Computed values

- half-Heusler TaFeSb (F-43m): DFT (r2SCAN) volume 17.3 Å³ per atom
- BOF (P3m1): r2SCAN+D4 volume 8.0 Å³ per atom